formula & symmetry & method & unit cell volume [Å³] & number of formula units Z & volume per atom [Å³] \\
\hline
Cu2TiGa & Fm-3m & DFT (r2SCAN) & 212.0 & 4 & 13.25 \\